Simulation summary

C10H8CdCl2N2 in Pban, (010) surface, ending in 2 H over 2 H and Cl, from the bulk band edges / r2SCAN+rVV10 / surface ionization potential (IP): 6.45 eV